Simulation summary

1. CaNb$_2$O$_6$ [P$\bar{3}$], gap: HSE06, wavelength: 589, thickness: 500: r2SCAN with independent particles and HSE06's gap, at long wavelengths static refractive index in the independent-particle approximation 2.05, long-wavelength birefringence in the independent-particle approximation 0.225 [experimental value: CaNb2O6 (fersmite, Pbcn): refractive index 2.18 (single crystal, greatest principal value)]